First-principles data

Task: estimate the r2SCAN result for In4Sb3Se (I-42m).
Answer: phonon energy ħω below which 50% of the resistivity ρ(77 K) arises 4.7 meV

Task: estimate the PBEsol result for CrSi2-type TaGe2.
Answer: lowest ω_opt(Γ) (< 0 if imaginary) 71.39 1/cm